First-principles data

Crystal & Symmetry & Functional & ω$_p$ [eV] & rms electron group velocity at E$_F$ [×10⁵ m/s] & Resistivity–mean free path product (ρλ) [×10⁻¹⁶ Ω m²] & Minimum plasma frequency [eV] & Plasma frequency along the direction where it is highest [eV] & Resistivity scaling figure of merit ρλ for the best axis [×10⁻¹⁶ Ω m²] \\
\hline
tetragonal MnPd$_5$Sb & P4/mmm & DFT-r2SCAN & 4.90 & 7.69 & 16.6 & 4.54 & 5.54 & 13.3 \\